With r2SCAN+SOC, we obtain for monoclinic ordered Sn$_{0.875}$Ge$_{0.125}$ (space group Cm) (P = 6 GPa) a N(E) within ~0.2 eV of E$_F$ of 0.044 states/eV per atom.
Calculations on La on Ba's site in Ba3(AsO4)2 (space group R-3m) (site 3a at 0 0 0) with HSE06 yield a transition level (+/-) above E$_v$ of 4.50 eV and a transition level (+/-) below E$_c$ of 1.79 eV.
Calculations on tetragonal Pb$_3$Zn$_3$S$_2$Te$_4$ (space group P4mm) (with the lattice vectors of Pb$_3$Cd$_3$S$_2$Te$_4$) with r2SCAN yield a N(E) within ~0.4 eV of E$_F$ of 0.268 states/eV per atom.
With r2SCAN+rVV10, we obtain for triclinic C$_9$H$_{10}$EuNO$_{12}$ (space group P$\bar{1}$) a bulk modulus of 29 GPa.
With r2SCAN, we obtain for a (101)-oriented slab of TaAu (parent-cubic {221} orientation, with a thickness of about 8 Å) a work function φ of 4.29 eV.
With r2SCAN with HSE06 band edges, we obtain for Ba on Sn's site in Ruddlesden-Popper Ba2SnO4 (space group I4/mmm) a no. of unpaired electrons for defect charge -1 of 1 and a no. of unpaired electrons for defect charge -2 of 0.00.
With r2SCAN, we obtain for amorphous Fe75.8Si13B9Nb2Ag0.2 (remark: a learned potential made the glass) a mass density of 7.09 g/cc.
With r2SCAN with HSE06's shift, we obtain for a-Nb$_2$O$_5$–TiO$_2$–Ta$_2$O$_5$–TeO$_2$ (10.9 mol% Nb$_2$O$_5$, 13.7 mol% TiO$_2$, 3.4 mol% Ta$_2$O$_5$, 72 mol% TeO$_2$) (remark: a learned potential made the glass) a calculated Tauc gap of 3.510 eV and an optical constant n at 633 nm of 2.214.
As measured, RbMnF3 (Pm-3m) has an electronic permittivity of 2.1 (300 K, infrared reflectivity). Calculations on perovskite RbMnF$_3$ (space group Pm$\bar{3}$m) with HSEsol yield a clamped-ion dielectric permittivity ε(∞) of 2.31.
With r2SCAN, we obtain for hexagonal LiYbCd (space group P$\bar{6}$m2) (-3% strain applied along the [11$\bar{2}$0] axis) an average transverse strain of 1.084 %.
With r2SCAN+U, we obtain for triclinic Ag$_2$Fe(BO$_3$)$_2$ (space group P$\bar{1}$) a V$_{zz}$ at the Ag nucleus of -5.06 ×10²¹ V/m², a silver electric field gradient (EFG) asymmetry parameter of 0.95, a V$_{zz}$ at the Fe nucleus of 3.35 ×10²¹ V/m², an iron electric field gradient (EFG) asymmetry parameter of 0.95, a V$_{zz}$ at the B nucleus of 2.69 ×10²¹ V/m² and a boron electric field gradient (EFG) asymmetry parameter of 0.16.
With r2SCAN, we obtain for Cu2CdSiSe4 (space group Pmn21) (at 300 K) a lattice thermal conductivity κ$_L$ of an individual 100 nm crystallite along the a axis of 1.5 W/m-K, a phonon thermal conductivity in the b direction inside one 100 nm grain of 1.1 W/m-K and a lattice thermal conductivity κ$_L$ of an individual 100 nm crystallite along the c axis of 1.4 W/m-K.
Calculations on hexagonal LuCuO$_2$ (10$\bar{1}$1) (space group P6$_3$/mmc) (top layer a half-occupied layer of Lu, then O) with r2SCAN yield an out-of-plane displacement of outer lutetium atoms (positive away from the slab centre) of -0.28 angstrom.
Calculations on tetragonal MgMn$_2$Pd$_9$ (space group P4/mmm) with r2SCAN yield an E$_{form}$ of -0.40 eV/atom.
With HSE06, we obtain for monoclinic SnHfSi$_2$O$_8$ (space group P2/m) (with the lattice vectors of SnGeSi$_2$O$_8$) a calculated minimum direct energy gap of 3.982 eV.
Calculations on trigonal Sn$_2$GeS$_6$ (space group P$\bar{3}$1m) with HSE06+D3 yield a magnetic moment per atom of 0.00 μ_B/atom.
Calculations on monoclinic Al$_2$O$_3$ (010) (space group C2/c) (thickness t = 8.6 Å) with HSEsol yield a surface ionization potential (IP) of 8.26 eV.
Calculations on a-Ga$_2$O$_3$–SiO$_2$–WO$_3$ (35.1 mol% Ga$_2$O$_3$, 37.8 mol% SiO$_2$, 27 mol% WO$_3$) with r2SCAN+rVV10 (remark: a learned potential made the glass; the cells have voids) yield a ⟨Z*⟩ of Ga of 2.95 e, a ⟨Z*⟩ of O of -1.75 e, a ⟨Z*⟩ of Si of 3.32 e and a ⟨Z*⟩ of W of 4.64 e.
Calculations on tetragonal LiSc$_2$O$_3$ (space group I4/mmm) with r2SCAN yield a bulk modulus of 172 GPa.
Calculations on orthorhombic Mn$_5$FeRh$_6$ (space group Immm) with r2SCAN yield a ħω_p of 3.77 eV, an rms band velocity at the Fermi level of 4.05 ×10⁵ m/s, a ρ$_0$ × λ of 15.5 ×10⁻¹⁶ Ω m², a smallest intraband plasma frequency of 2.39 eV, a maximum plasma frequency of 4.56 eV and a ρλ product along the best axis of 10.0 ×10⁻¹⁶ Ω m².
Calculations on tetragonal Zn$_2$GeO$_4$ (space group P4$_1$22) (300 K) with r2SCAN yield a 3rd-order/2nd-order force ratio in percent for thermal displacements with classical statistics of 14, a 100 × τ$_{4ph}$⁻¹/τ$_{total}$⁻¹ for heat-carrying modes of 5 and a percentage of κ$_{lat}$ carried by phonon coherences of 5.
Calculations on La3Ir3Zn2 (space group Cmcm) with r2SCAN yield a ħω_p of 2.66 eV, an rms band velocity at the Fermi level of 3.35 ×10⁵ m/s, a ρ$_0$ × λ of 24.6 ×10⁻¹⁶ Ω m², a smallest intraband plasma frequency of 2.33 eV, a maximum plasma frequency of 3.20 eV and a ρλ product along the best axis of 17.2 ×10⁻¹⁶ Ω m².
With r2SCAN, we obtain for BeHg3S2Te2 (space group Cm) a cell volume per atom of 27.3 Å³/atom.
Calculations on the Al$_x$Ga$_{1-x}$P (x = 0.0625)/Al$_{0.375}$Ga$_{0.625}$As$_{0.0625}$P$_{0.9375}$ heterojunction, (110) orientation, at the in-plane lattice constant of In$_{0.125}$Ga$_{0.875}$P with HSE06 + SOC yield a barrier height for electrons going from Al$_{0.0625}$Ga$_{0.9375}$P to Al$_{0.375}$Ga$_{0.625}$As$_{0.0625}$P$_{0.9375}$ of -0.159 eV, a barrier height for holes going from Al$_{0.0625}$Ga$_{0.9375}$P to Al$_{0.375}$Ga$_{0.625}$As$_{0.0625}$P$_{0.9375}$ of 0.153 eV, a calculated energy gap of Al$_{0.0625}$Ga$_{0.9375}$P of 2.179 eV and a calculated energy gap of Al$_{0.375}$Ga$_{0.625}$As$_{0.0625}$P$_{0.9375}$ of 2.173 eV.